{"formula": "amorphous TeO2", "case": "V on Te's site, mean over sites", "xc": "HSE06", "remark": "this method failed its lab check; a learned potential made the glass", "effective correlation energy U (charge 0) [eV]": 0.67}
{"formula": "amorphous HfAl2O5", "case": "I on O's site, mean over sites", "xc": "HSE06", "remark": "this method failed its lab check; a learned potential made the glass; only 3 of 6 sites gave a value", "effective correlation energy U (charge 0) [eV]": -0.02}